First-principles data

With r²SCAN, we obtain for LiHg2CdF8 in P-1 a unit cell volume of 158.6 Å³ and a number of atoms in the cell of 12. With r²SCAN, we obtain for NaSr2 in I4/mmm a unit cell volume (6 atoms) of 301.3 Å³ and a volume per atom of 50.21 Å³. Calculations on La4NiPdN4 in Cmmm with N12 yield a unit cell volume (Z = 2) of 339.6 Å³. With PBE, we obtain for rhombohedral InAl3SbAs3 in R3m, rhombohedral a unit cell volume (hexagonal axes) of 1275 Å³ and a number of atoms in the cell of 48. With EAM (force field), we obtain for FeCo5 in P-62m a unit cell volume of 67.00 Å³ and a number of formula units Z of 1. Calculations on IrPtAl2 in P4/mmm with PBE yield a unit cell volume (4 atoms) of 57.14 Å³. Calculations on tetragonal SrB2C2 in I4/mcm, tetragonal with PET-OMAD-S (machine-learned potential) yield a unit cell volume (20 atoms) of 231.8 Å³. Calculations on triclinic Rb2MgZn2Si2H10 in P-1, triclinic with r²SCAN yield a unit cell volume (17 atoms) of 300.4 Å³ and a volume per atom of 17.67 Å³. With r2SCAN+rVV10, we obtain for orthorhombic NaLi2IBr2 in Cmc2_1, orthorhombic a unit cell volume (Z = 4) of 698.6 Å³. With r2SCAN+rVV10, we obtain for FeB-type MnB in Pnma a unit cell volume (Z = 4) of 66.24 Å³. Calculations on Sc7Mg5 in Cm with r²SCAN yield a unit cell volume (24 atoms) of 577.4 Å³ and a volume per atom of 24.06 Å³. With LDA, we obtain for rhombohedral SnGe5N8 in R-3m, rhombohedral a unit cell volume (hexagonal axes) of 431.7 Å³ and a number of formula units Z of 3. Calculations on ZrC in P6/mmm with HSE06 yield a unit cell volume of 80.45 Å³, a number of formula units Z of 3 and a volume per atom of 13.41 Å³. With r²SCAN, we obtain for TaTiPd2 in P4mm a unit cell volume of 63.88 Å³ and a number of atoms in the cell of 4. Calculations on cubic tungsten carbide in Pm-3m, cubic with r²SCAN yield a unit cell volume (6 atoms) of 74.28 Å³. With PBE+D3(BJ), we obtain for trigonal VReS4 in P-3m1, trigonal a unit cell volume (Z = 2) of 196.6 Å³. With LDA, we obtain for Ga4As3P in P-43m a unit cell volume (8 atoms) of 171.2 Å³. Calculations on AlB2-type HfB2 in P6/mmm with r²SCAN yield a unit cell volume of 29.64 Å³ and a number of atoms in the cell of 3. With optB88-vdW, we obtain for W2Pt3 in I4/mmm a unit cell volume of 157.1 Å³ and a number of formula units Z of 2. Calculations on LiBeSb in P4/nmm with r²SCAN yield a unit cell volume (6 atoms) of 101.8 Å³. Calculations on KNaBr2 in P4/mmm with PET-OMAD-S (machine-learned potential) yield a unit cell volume (4 atoms) of 124.5 Å³. Calculations on Ra2SrCaBr8 in C2/m with r²SCAN yield a unit cell volume of 876.9 Å³ and a number of formula units Z of 2. With vdW-DF3-opt1, we obtain for MgCu2SiSe4 in Pmn21 a unit cell volume of 348.2 Å³, a number of atoms in the cell of 16 and a volume per atom of 21.76 Å³. Calculations on Sr3LaTi4O12 in Im-3 with r²SCAN yield a unit cell volume (40 atoms) of 480.0 Å³.